First-principles data

## Li5Sr2Cu3N4 [Pmmm]
r2SCAN results
volume of the unit cell: 191.8 Å³
number of formula units Z: 1

## TmNi2B2C [I4/mmm]
BLYP results
volume of the unit cell (12 atoms): 133.0 Å³
volume per atom: 11.08 Å³

## RbIrSe2 [R-3m]
BLYP results
volume of the unit cell (hexagonal axes, Z = 3): 315.3 Å³

## Ge3 Ni1 Sc4 [Pmm2]
r2SCAN results
volume of the unit cell (Z = 1): 148.6 Å³
volume per atom: 18.58 Å³

## Nb1 Ru1 V2 [P4/mmm]
r2SCAN results
volume of the unit cell (Z = 1): 57.25 Å³

## Bi2 O4 Sr1 [R3̄m]
PBEsol+D3(BJ) results
volume of the unit cell (hexagonal axes): 393.4 Å³
number of atoms in the cell: 21

## O9 Pb1 Sr3 Zr2 [P3̄m1]
r2SCAN results
volume of the unit cell: 218.3 Å³
number of atoms in the cell: 15

## Cu4 La1 [I4/mmm]
r2SCAN results
volume of the unit cell (10 atoms): 167.3 Å³

## Hg1 Mn1 S2 [Cm]
PBEsol results
volume of the unit cell: 180.1 Å³
number of formula units Z: 2
volume per atom: 22.51 Å³

## RbKAlF5 [Pmmm]
PBEsol results
volume of the unit cell: 136.4 Å³
number of atoms in the cell: 8
volume per atom: 17.05 Å³

## GeO2 [Pbcn]
r2SCAN results
volume of the unit cell (Z = 8): 222.2 Å³

## fcc Cu
r2SCAN results
volume of the unit cell: 45.76 Å³
number of atoms in the cell: 4

## Fe1 Sc5 Te6 [P3̄1m]
PET-OMat-S (machine-learned potential) results
volume of the unit cell: 303.2 Å³
number of atoms in the cell: 12

## rock-salt MgSe [Fm3̄m]
PBEsol results
volume of the unit cell (Z = 4): 161.7 Å³

## Bi1 Li1 Sr1 [P6₃/mmc]
SevenNet-l3i5+D3(BJ) (machine-learned potential) results
volume of the unit cell (6 atoms): 171.9 Å³

## Ta1 Ti3 Zn2 [P3̄m1]
r²SCAN+SOC results
volume of the unit cell (Z = 1): 95.96 Å³